- BaY2Mg3 in P4/mmm, No. 123: DFT-r2SCAN plasma frequency 2.70 eV, root-mean-square Fermi velocity 2.98 ×10⁵ m/s, ρλ 21.9 ×10⁻¹⁶ Ω m², minimum plasma frequency 2.16 eV, plasma frequency along the direction where it is highest 2.93 eV, electrical resistivity times electron mean free path (ρ·λ) for transport along the best axis 19.1 ×10⁻¹⁶ Ω m²